Compound; Symmetry; Functional; Result
Nb3Ta2; R-3m; PBE+rVV10L; "unit cell volume (hexagonal axes) 269.9 Å³; number of formula units Z 3"
Be3ZnSe4; R3m; hybrid DFT (HSE06); unit cell volume (hexagonal axes, Z = 3) 444.7 Å³
C8H9N3O2S2; P-1; DFT (LDA); "unit cell volume 448.9 Å³; number of atoms in the cell 48"
Bi2Cs3I6Cl3; P-3m1; r2SCAN+rVV10; "unit cell volume 585.2 Å³; number of atoms in the cell 14"
GaPt2Y3; P4/mmm; r2SCAN+D3(BJ); unit cell volume (Z = 1) 128.5 Å³
AcBiAl2O6; R3; hybrid DFT (HSE06); unit cell volume (hexagonal axes, 30 atoms) 337.8 Å³
In2GeSe2; P-3m1; r2SCAN+rVV10; "unit cell volume 282.0 Å³; number of formula units Z 2"
Cu2Y2O5; Pna2_1; r2SCAN+U; "unit cell volume 472.0 Å³; number of formula units Z 4"
GaNi2Ba2; C2/c; DFT (r2SCAN); "unit cell volume 507.2 Å³; number of atoms in the cell 20"
Sn5Si3; Cm; revPBE0; "unit cell volume 467.6 Å³; number of formula units Z 2"
Al4InBP6; Cm; MACE-MPA-0 (machine-learned potential); unit cell volume (24 atoms) 483.4 Å³
rock-salt mercury sulfide; Fm-3m; WC; "unit cell volume 163.5 Å³; number of atoms in the cell 8"
Ru2PrP2; I4/mmm; DFT (r2SCAN); "unit cell volume 172.7 Å³; number of formula units Z 2"
SrNb2O6; P63/mcm; DFT (r2SCAN); "unit cell volume 260.6 Å³; number of atoms in the cell 18"
CuK2N; Pnma; hybrid DFT (HSE06); "unit cell volume 332.0 Å³; number of atoms in the cell 16"
YCdAsSe; R3m; vdW-DF-cx; "unit cell volume (hexagonal axes) 372.0 Å³; number of atoms in the cell 12"